First-principles data

We ran r2SCAN meta-GGA on Mg8IrIn2 in Immm and found that its reflectivity for light of wavelength 450 nm is 68 %, its reflectivity for light of wavelength 550 nm is 67 %, its reflectivity for light of wavelength 633 nm is 63 % and its reflectivity for light of wavelength 650 nm is 62 %.